First-principles data

Formula  Space group  Functional  Result
Ba2ScPuS6  P21/c  r2SCAN+rVV10  electron density of states mass 9.5 m_e; effective density of conduction states at 300 K 7.3e+20 per cm³; distance to the next conduction band of its spin 0.00 eV; hole mass 3.4 m_e; hole density of states mass 5.9 m_e; effective density of valence states at 300 K 3.6e+20 per cm³
NbHfO₄  Cmmm, No. 65  DFT (r2SCAN)  electron density of states mass 1.5 m_e; effective density of conduction states at 300 K 4.5e+19 per cm³; distance to the next conduction band of its spin 0.13 eV; hole mass 1.8 m_e; hole density of states mass 4.7 m_e; effective density of valence states at 300 K 2.6e+20 per cm³
TlAg2AsO4  I-42m  DFT (r2SCAN)  electron density of states mass 1.5 m_e; effective density of conduction states at 300 K 4.5e+19 per cm³; distance to the next conduction band 2.15 eV; hole mass 1.4 m_e; hole density of states mass 1.4 m_e; effective density of valence states at 300 K 4.2e+19 per cm³
K$_3$Se$_6$UV$_2$  C2/m, no. 12  r2SCAN+rVV10  electron density of states mass 8.9 m_e; effective density of conduction states at 300 K 6.7e+20 per cm³; distance to the next conduction band of its spin 0.00 eV; distance to the conduction bottom of the other spin 0.75 eV; hole mass 4.5 m_e; hole density of states mass 5.5 m_e
F$_7$Mn$_2$Rb$_3$  I4/mmm, no. 139  r2SCAN+U  electron density of states mass 0.50 m_e; effective density of conduction states at 300 K 8.9e+18 per cm³; distance to the next conduction band of its spin 1.35 eV; hole mass 42 m_e; hole density of states mass 29 m_e; effective density of valence states at 300 K 3.9e+21 per cm³
Mn$_3$Rb$_2$Se$_4$  Ibam, no. 72  r2SCAN+rVV10  electron density of states mass 4.6 m_e; effective density of conduction states at 300 K 2.5e+20 per cm³; distance to the next conduction band of its spin 0.01 eV; hole mass 3.1 m_e; hole density of states mass 5.8 m_e; effective density of valence states at 300 K 3.5e+20 per cm³
CrLa$_3$Mn$_3$O$_{12}$Sr  R3, no. 146  r2SCAN+U  electron density of states mass 2.3 m_e; effective density of conduction states at 300 K 8.6e+19 per cm³; distance to the next conduction band of its spin 0.40 eV; distance to the conduction bottom of the other spin 1.57 eV; hole mass 0.77 m_e; hole density of states mass 1.8 m_e
AgBiSCl2  Cmcm  DFT (r2SCAN)  electron density of states mass 0.66 m_e; effective density of conduction states at 300 K 1.3e+19 per cm³; distance to the next conduction band 0.72 eV; hole mass 1.1 m_e; hole density of states mass 1.4 m_e; effective density of valence states at 300 K 4.2e+19 per cm³
F$_6$TlW  P-1, no. 2  r2SCAN+U  electron density of states mass 10 m_e; effective density of conduction states at 300 K 8.1e+20 per cm³; distance to the next conduction band of its spin 0.01 eV; distance to the conduction bottom of the other spin 0.46 eV; hole mass 12 m_e; hole density of states mass 8.4 m_e
Ra2H2Te  I4/mmm  r2SCAN+rVV10  electron density of states mass 0.49 m_e; effective density of conduction states at 300 K 8.6e+18 per cm³; distance to the next conduction band 1.39 eV; hole mass 2.2 m_e; hole density of states mass 9.0 m_e; effective density of valence states at 300 K 6.7e+20 per cm³
Li4Tb3ErTe8  R-3m  r2SCAN+rVV10  electron density of states mass 0.89 m_e; effective density of conduction states at 300 K 2.1e+19 per cm³; distance to the next conduction band 0.01 eV; hole mass 0.57 m_e; hole density of states mass 1.6 m_e; effective density of valence states at 300 K 5.1e+19 per cm³
AsO$_6$Sr$_2$Y  Fm-3m, no. 225  DFT (r2SCAN)  electron density of states mass 1.1 m_e; effective density of conduction states at 300 K 2.8e+19 per cm³; distance to the next conduction band 0.89 eV; hole mass 2.1 m_e; hole density of states mass 5.9 m_e; effective density of valence states at 300 K 3.6e+20 per cm³